- HfCuZn (11$\bar{2}$0) in P$\bar{6}$m2, no. 187, thickness t = 8.6 Å: PBEsol density of states within about 0.2 eV of the Fermi energy 0.918 states/eV per atom